r2SCAN+rVV10 predicts that tetragonal C14H6CoKN2O8 (I4_1/a) has a hull distance of 175 meV per atom, a cohesion energy of 5.60 eV/atom and a density of 2.15 g/cc.
HSE06 predicts that TaSnSe2 (P-6m2) (-2.25% uniaxial strain along [1-100]) has a wavenumber of the lowest-lying optical phonon at the Brillouin zone centre (negative if imaginary) of 32.07 cm^-1.
PBEsol+SOC gives trigonal La3Te2S (P-3m1) an a-axis resistivity at 300 K of 37 μΩ-cm and a ρc(300 K) of 31 μΩ-cm.
r2SCAN+rVV10 shifted to the HSE06 gap predicts that triclinic C21H16ClNO (P-1) has a refractive index n at 20° from [100] (λ = 589 nm) of 1.74, a refractive index at 589 nm in a direction 38° from the b axis of 1.92 and a refractive index (589 nm, 43° from c) of 2.19.
r2SCAN gives cubic cesium (Im-3m) a 5p orbital population per Cs atom (occupied states) of 6.0 and a band center ε_5p − EF of occupied Cs states of -11.28 eV.
HSE06+SOC predicts that Cu2GeO3 (Imm2) has an undoped electrical conductivity over relaxation time at 900 K of 0.0037 ×10¹⁸ per Ω m s.
r2SCAN+rVV10 predicts that K2ZnCl2F2 (I4/mmm) has a density of 3.14 g/cc, a decomposition energy (negative if stable) of 6 meV per atom and a cohesion energy of 3.59 eV/atom.
r2SCAN+rVV10 shifted to the HSE06 gap predicts that NaGa2Br3 (I4/mmm) has a n(0) of 2.27, an optical dielectric constant of 5.18, a refractive index at 589 nm of 2.49, a long-wavelength refractive-index anisotropy of 0.133, a birefringence at 589 nm of 0.222 and an E_onset (direct absorption, α = 1/μm) of 2.39 eV.
PBEsol+DMFT predicts that Fe3PbSn2 (P6/mmm) (remark: not the ground state) has a calculated electronic band gap of 0.0 eV.
r2SCAN+rVV10 gives monoclinic bis(hydrazine)manganese(II) chloride (C2/m) a magnitude of e²qQ/h at the N site of 4.69 MHz, a highest-frequency N NQR line of 4.57 MHz, an EFG tensor eigenvalue Vzz for Cl of 4.32 ×10²¹ V/m², an EFG asymmetry parameter η at the Cl site of 0.22, a magnitude of e²qQ/h at the Cl site of 8.52 MHz and a highest-frequency Cl NQR line of 4.30 MHz.
r2SCAN gives monoclinic K2CdP2O7 (C2/c) a modulus of rigidity of 28.8 GPa, a Young's modulus E of 74.4 GPa, a ν of 0.29, a density of 3.64 g/cc, a modulus of hydrostatic compression of 59.3 GPa and an A^U of 0.25.
r2SCAN with HSE06 band edges gives La_Sr in orthorhombic SrSnS3 (Pnma) a (0/+) charge transition level above the VBM of 1.58 eV and a (0/+) charge transition level below the CBM of 0.03 eV.
HSE06+SOC gives the junction between Cd0.9375Zn0.0625Se and Zn0.125Cd0.8125Mg0.0625Se, coherently strained to (001)-oriented Zn0.125Cd0.875Se a conduction band discontinuity ΔEc (positive if higher in Zn0.125Cd0.8125Mg0.0625Se) of 0.0981 eV, a valence band discontinuity ΔEv (positive if higher in Cd0.9375Zn0.0625Se) of 0.0575 eV, a calculated band gap Eg of Cd0.9375Zn0.0625Se of 1.41 eV and a calculated band gap Eg of Zn0.125Cd0.8125Mg0.0625Se of 1.56 eV.
r2SCAN predicts that hexagonal Hf6PdBi2 (P-62m) has a plasma energy ħω_p of 3.35 eV, a vF,rms of 4.23 ×10⁵ m/s, a ρ0λ product of 18.9 ×10⁻¹⁶ Ω m², a lowest plasma frequency ωp of 1.50 eV, a plasma frequency along the direction where it is highest of 5.40 eV and a ρλ product along the best axis of 7.41 ×10⁻¹⁶ Ω m².
DD-RSH-CAM predicts that Cl_i in orthorhombic LiCl·H2O (Cmcm) has a (0/+) charge transition level above the VBM of 3.46 eV, a (0/+) charge transition level below the CBM of 5.78 eV, a (-/0) charge transition level above the VBM of 4.06 eV and a (-/0) charge transition level below the CBM of 5.18 eV.
r2SCAN predicts that Ba2TiOF6 (Cc) has a RI for light linearly polarised in the direction θ = 53° (from z), φ = 0° (from x) of 1.602, a nb of 1.608 and a n (E ∥ c) of 1.753.
r2SCAN predicts that Na4PdPtH4 (P4/mmm) has a CIE L* of 73, a colour parameter a* of 0.00, a b* of 6 and a chroma (C*ab) of 6.
r2SCAN gives cubic perovskite rubidium magnesium fluoride (at 300 K) a third- to second-order force ratio F3/F2 in percent at classical thermal displacements of 18, a 4ph percentage of the scattering rate of heat-carrying modes of 10 and a Wigner coherence term as a percentage of total κL of 6.
r2SCAN gives tetragonal ScRu2Al2 (P4/mbm) (remark: elastically unstable) a density of 6.60 g/cc.
r2SCAN predicts that triclinic Cs2RbYF6 (P-1) has a calculated min. direct gap of 7.39 eV.
r2SCAN+U predicts that orthorhombic KFeCl3 (Pnma) (at 300 K) has a κL along a of 0.84 W m-1 K-1, a lattice contribution to the b-axis thermal conductivity of 1.8 W m-1 K-1 and a κ_lat (c axis) of 0.73 W m-1 K-1.
r2SCAN+U shifted to the HSE06 gap gives monoclinic Cs2U3TaO12 (C2/m) a n(0) of 1.99, an optical dielectric constant of 3.95, a refractive index at 589 nm of 2.05, a long-wavelength refractive-index anisotropy of 0.017, a birefringence at 589 nm of 0.014 and an Abbe number of 22.
r2SCAN+U+rVV10 predicts that tetragonal Sr2CuO3Cl (P4/nmm) has an average volume per atom of 15 Å^3/atom.
r2SCAN predicts that Ti on AlGaN2(0001) has an interface energy per unit area of -3.14 J/m2.
r2SCAN+rVV10 gives TlCoZrSe3 (P21/m) a mean Bader basin volume V_Bader of Tl of 30.0 Å^3, a mean Bader basin volume V_Bader of Co of 13.4 Å^3, a mean Bader basin volume V_Bader of Zr of 13.4 Å^3 and a mean Bader basin volume V_Bader of Se of 29.7 Å^3.
r2SCAN+rVV10 gives orthorhombic Sn4Zn4Te3Se5 (Cmm2) (Cmm2 order with 58% unlike pairs) an E_form of -0.4 eV/atom.
r2SCAN predicts that monoclinic Pd8Al2Te (C2/m) has a CIE L* of 79, a colour parameter a* of 0.00, a b* of 6 and a chroma (C*ab) of 6.
r2SCAN+rVV10 gives orthorhombic NH4H2PO2 (Cmme) an E_form of -0.9 eV/atom. As measured, it has a formation enthalpy of -180 kcal/mol (298 K).
SevenNet-0 (machine-learned potential) gives Be_Al (next to 3 C) in rhombohedral Al8C3N4 (R-3m) (1 in 24) a ΔE_sub of 0.8 eV.
r2SCAN+rVV10 predicts that I-42d AgAlS2(101) on Ia-3d Y3Al5O12(110) has a closest atomic contact across the interface of 1.75 Å.
RPA+ on HSE06's orbitals predicts that sulfur hopping between interstitial positions in zincblende boron arsenide (neutral charge state) (remark: this method missed its lab check) has an activation energy for 3D migration of 1.11 eV.
GFN1-xTB (tight binding) gives Ti3MoC4 (R-3m) a wavenumber of the lowest-lying optical phonon at the Brillouin zone centre (negative if imaginary) of 94.32 cm^-1.